C8H10ClN3O (P-1) | r2SCAN+rVV10 | enthalpy of formation: -0.21 eV per atom
La3Pt4Ga4 (Immm) | r²SCAN | enthalpy of formation: -1.12 eV per atom
SnS1.872O0.128 (P-3m1), random alloy | r2SCAN+rVV10 | enthalpy of formation: -0.58 eV per atom
ScHfIrPd (F-43m) | r²SCAN | enthalpy of formation: -0.95 eV per atom
Pb4HgSeTe4 (I4mm) | GGA-PBEsol | enthalpy of formation: -0.30 eV per atom
rhombohedral silver tantalate (R3c) | r2SCAN+D4 | enthalpy of formation: -2.27 eV per atom
Ba2PdAg (Fm-3m) | r²SCAN | enthalpy of formation: -0.38 eV per atom
Au2In2Bi (P-3m1) | GGA-PBEsol | enthalpy of formation: -0.12 eV per atom
La3CuGeSe7 (P63) | GGA-PBEsol | enthalpy of formation: -1.42 eV per atom
PrNdSb (I4/mmm) | rev-vdW-DF2 | enthalpy of formation: -0.88 eV per atom
TaNbIrPd (Pmmm) | r²SCAN | enthalpy of formation: -0.46 eV per atom
Ba4Rh (Cmce) | r²SCAN | enthalpy of formation: -0.20 eV per atom